Computed values

Calculations on MnNa4O4 in P-1 with r2SCAN+U yield a hole effective mass at 17° from the b axis of 1.3 m0, a hole effective mass at 11° from the a* axis of 9.0 m0 and a m_h* (18° from c) of 20 m0. Calculations on BiSn2Te3 in Immm with r2SCAN+rVV10 yield an interband imaginary permittivity ε″ at 3 eV of 9.6 and an interband imaginary permittivity ε″ at 5 eV of 1.7.